Crystal	Symmetry	Method	Result
Ge₅SSeTe₃	R3m, #160	HSE06 hybrid DFT	theoretical direct band gap 1.200 eV
CrNaTe₂	P6₃mc, #186	r2SCAN meta-GGA	heat of formation -0.76 eV atom⁻¹